Calculated properties

| Compound | Symmetry | Theory | Cell volume V [Å³] | Number of formula units Z |
|---|---|---|---|---|
| orthorhombic PdCo3 | Cmmm, #65 | PBE | 97.38 | 2 |